Computed values

Formula, Space group, Theory, Result
Nb4InSiC2, P-6m2, r2SCAN, "ε″ (interband, 0.5 eV) 42; ε″ (interband, 0.75 eV) 47; ε″ (interband, 1 eV) 37; ε″ (interband, 1.25 eV) 35; ε″ (interband, 1.5 eV) 20; ε″ (interband, 2 eV) 22"
Ba-Pt-Au-Al compound BaPtAuAl5, Imm2, r2SCAN, "ε″ (interband, 3 eV) 15; ε″ (interband, 5 eV) 5.8"
Ti4WCo3, P4/mmm, r2SCAN, "ε″ (interband, 0.5 eV) 58; ε″ (interband, 0.75 eV) 41; ε″ (interband, 1 eV) 29; ε″ (interband, 1.25 eV) 26; ε″ (interband, 1.5 eV) 24; ε″ (interband, 2 eV) 21"
PrOs2B2 (praseodymium osmium boride), Fddd, r2SCAN, "ε″ (interband, 3 eV) 13; ε″ (interband, 5 eV) 9.0"
V-Ni-Rh compound VNiRh2, P4/mmm, r2SCAN, "ε″ (interband, 0.5 eV) 43; ε″ (interband, 0.75 eV) 57; ε″ (interband, 1 eV) 72; ε″ (interband, 1.25 eV) 73; ε″ (interband, 1.5 eV) 67; ε″ (interband, 2 eV) 53"
Mg3IrGa3Ge2 (magnesium iridium gallium germanide), P-62m, r2SCAN, "ε″ (interband, 0.5 eV) 6.4; ε″ (interband, 0.75 eV) 5.9; ε″ (interband, 1 eV) 17; ε″ (interband, 1.25 eV) 20; ε″ (interband, 1.5 eV) 23; ε″ (interband, 2 eV) 21"
Y3MgIn3Te8 (yttrium magnesium indium telluride), R-3m, r²SCAN+rVV10, "ε″ (interband, 0.5 eV) 4.1; ε″ (interband, 0.75 eV) 2.8; ε″ (interband, 1 eV) 4.5; ε″ (interband, 1.25 eV) 5.4; ε″ (interband, 1.5 eV) 3.9; ε″ (interband, 2 eV) 4.7"
Sr2NiCuGe4, Amm2, r2SCAN, "ε″ (interband, 3 eV) 12; ε″ (interband, 5 eV) 6.9"
Sc-Ru-Ga compound Sc6RuGa2, P-62m, r2SCAN, "ε″ (interband, 0.5 eV) 72; ε″ (interband, 0.75 eV) 59; ε″ (interband, 1 eV) 38; ε″ (interband, 1.25 eV) 27; ε″ (interband, 1.5 eV) 19; ε″ (interband, 2 eV) 12"
Zr-Mn-Ni compound Zr2Mn3Ni, R-3m, r2SCAN, "ε″ (interband, 3 eV) 15; ε″ (interband, 5 eV) 9.1"
TaVGeC, P63mc, r2SCAN, "ε″ (interband, 3 eV) 16; ε″ (interband, 5 eV) 14"
Mg-Ni-Cu compound Mg4NiCu3, P4/mmm, r2SCAN, "ε″ (interband, 3 eV) 6.0; ε″ (interband, 5 eV) 3.7"
La-Zn-Ga compound La2ZnGa, P4/mmm, r2SCAN, "ε″ (interband, 3 eV) 10; ε″ (interband, 5 eV) 6.3"
Sc2VCo3, P63/mmc, r2SCAN, "ε″ (interband, 0.5 eV) 73; ε″ (interband, 0.75 eV) 44; ε″ (interband, 1 eV) 40; ε″ (interband, 1.25 eV) 35; ε″ (interband, 1.5 eV) 29; ε″ (interband, 2 eV) 29"
YScGe2 (yttrium scandium germanide), Pmc2_1, r2SCAN, "ε″ (interband, 3 eV) 17; ε″ (interband, 5 eV) 10"
La-Mg-Ga compound LaMgGa6, Pmm2, r2SCAN, "ε″ (interband, 3 eV) 16; ε″ (interband, 5 eV) 5.0"